Computed values

crystal, symmetry, system, method, average surface energy [J/m2], mean direction-averaged surface stress (tensile positive) [N/m]
CoPt7 (110) surface, Fm-3m, "outermost layer CoPt3, subsurface 4 Pt and, on the other side, outermost layer 4 Pt, subsurface CoPt3", r2SCAN meta-GGA, 2.11, 2.1
Au2PdIn, P4/mmm, "(100) surface, ending in AuIn over AuPd and, on the other side, ending in AuPd over AuIn", r2SCAN meta-GGA, 1.12, 2.1
B19 TiPd (101) surface, -, "outermost layer Pd, subsurface Pd and, on the other side, outermost layer Ti, subsurface Ti", r2SCAN meta-GGA, 1.94, 0.6
Cu3Au-type ZrPt3 (110) surface, -, "outermost layer ZrPt, subsurface 2 Pt and, on the other side, outermost layer 2 Pt, subsurface ZrPt", r2SCAN meta-GGA, 2.37, 0.9
Ba2BiSb2 (110) surface, Immm, "outermost layer Bi, subsurface Sb and, on the other side, outermost layer Sb, subsurface 2 Ba", r²SCAN+rVV10, 0.47, 0.3
Y2MgSi2 (100) surface, P4/mbm, "outermost layer Mg, subsurface Si and, on the other side, outermost layer Si, subsurface Y", r2SCAN meta-GGA, 1.42, 0.8
CdIn2GeAs4 (110) surface, I-42m, "outermost layer As, subsurface 2 In and, on the other side, outermost layer CdGeAs2, subsurface As", r²SCAN+rVV10, 0.70, 0.6
Mg2NiCu3, R-3m, "(10-11) surface, ending in Mg over Cu and, on the other side, ending in NiCu2 over Mg", r2SCAN meta-GGA, 1.53, 0.8
LaMnIrGe2, I-4m2, "(101) surface, ending in Mn over Ge and, on the other side, ending in La over Ir", r2SCAN meta-GGA, 1.35, 0.9
FeTi3S6, P-31c, "(0001) surface, ending in Ti over 3 S and, on the other side, ending in 3 S over FeTi2", r2SCAN meta-GGA, 0.88, 0.0
Y4Rh3Zn (001) surface, Pmmm, "outermost layer YRh, subsurface YRh and YRh and, on the other side, outermost layer YZn, subsurface YRh", r2SCAN meta-GGA, 1.28, 1.3
Ni3PtSi2, P4mm, "(111) surface, ending in Si over Pt and, on the other side, ending in Si over Ni", r2SCAN meta-GGA, 1.60, 3.0
chalcopyrite ZnGeSb2 (101) surface, I-42d, "outermost layer Sb, subsurface Zn, Sb and Ge and, on the other side, outermost layer Zn, subsurface Sb and Ge", r²SCAN+rVV10, 0.76, 1.2
CeMgPt (10-11) surface, P-62m, "outermost layer Mg, subsurface Ce and, on the other side, outermost layer Ce, subsurface Mg", r2SCAN meta-GGA, 1.11, 1.3
Ag2ZnSnTe3S (110) surface, Cm, "outermost layer half a plane of Te, subsurface Zn and, on the other side, outermost layer half a plane of Te, subsurface Ag", r²SCAN+rVV10, 0.51, 0.5
CaLa3Au2 (001) surface, Pmc2_1, "outermost layer La, subsurface 2 Au, La and La and, on the other side, outermost layer Ca, subsurface La", r2SCAN meta-GGA, 0.85, 1.2